Calculated properties

We ran r2SCAN meta-GGA on CuZr2N (R3m) and found that its unit cell volume (hexagonal axes) is 185.4 Å³ and its number of atoms in the cell is 12.